Simulation summary

Within r²SCAN, a Hf₅Si₃/Si(001) stack, with Au segregation is found to have an interface energy of 0.81 J/m². an In/AlGaSb₂(001) stack was studied in r²SCAN, where its interface energy equals 0.28 J/m². a CoSi₂/Si(001) stack, with In segregation was studied in r²SCAN, where its interface energy equals 1.32 J/m². Within r²SCAN, Ru2B3 on GaN(000-1) is found to have an interface energy of 1.75 J/m². Within r²SCAN, Ti3SiC2 on In2AsP(001) is found to have an interface energy of -0.786 J/m². a V/N-terminated diamond(001) stack was studied in r²SCAN, where its interface energy equals 0.26 J/m². Within r²SCAN, an Al/BeTe(110) stack is found to have an interface energy of 0.703 J/m². Within r²SCAN, a V/BeTe(001) stack is found to have an interface energy of 1.01 J/m². an Y₅Ge₃/Si(111) stack was studied in r²SCAN, where its interface energy equals 0.160 J/m². Within r²SCAN, a CaGe/Ga₂AsSb(110) stack is found to have an interface energy of -0.21 J/m². Within r²SCAN, a LaC₂/6H-SiC(0001) stack is found to have an interface energy of 1.83 J/m². a Cr₃Si/In₂AsP(001) stack was studied in r²SCAN, where its interface energy equals 1.46 J/m². a Sn₄As₃/ZnO(000-1) stack was studied in r²SCAN, where its interface energy equals 1.03 J/m². a Ni₃Ge/Si(001) stack was studied in r²SCAN, where its interface energy equals 0.15 J/m². ZrSi on Si(111), with segregated Zn was studied in r²SCAN, where its interface energy equals 0.97 J/m². an ErSi/Si(001) stack was studied in r²SCAN, where its interface energy equals 1.04 J/m².